Calculated properties

[HSE06 hybrid DFT] orthorhombic Ga₈As₅Sb₃ (space group Pmm2), neutral Ga-site vacancy (site 3 of 6), 32-atom simulation cell: computed max. energy gap near E_F = 0.494 eV, computed electronic gap between occupied and empty levels = 0.000 eV
[Hartree-Fock] ST12 germanium, substitutional Cd (site 1 of 2), 1 in every 48 substituted: computed max. energy gap near E_F = 3.847 eV, computed electronic gap between occupied and empty levels = 3.847 eV